| formula | space group | method | theoretical excess of the optical onset over the energy gap [eV] | E_onset (direct absorption, α = 10/μm) [eV] | optical absorption coefficient for vertical transitions at a wavelength of 589 nm [per μm] | photovoltaic efficiency limit of a 0.5 μm film from direct optical transitions [%] |
|---|---|---|---|---|---|---|
| KGaTe₃ | P1, no. 1 | r2SCAN+rVV10 shifted to the HSE06 gap | 0.15 | 2.57 | 0.00 | 17.5 |
| Pb₃Te₂Cl₂ | C2/m, no. 12 | r2SCAN shifted to the HSE06 gap+SOC | 0.00 | 1.75 | 39 | 27.5 |
| LaAsS₃ | Pna2₁, no. 33 | r2SCAN shifted to the HSE06 gap | 0.10 | 2.55 | 2.9 | 23.2 |
| Bi2CdTcO6 | R3 | r2SCAN shifted to the HSE06 gap | 0.25 | 3.05 | 0.00 | 7.4 |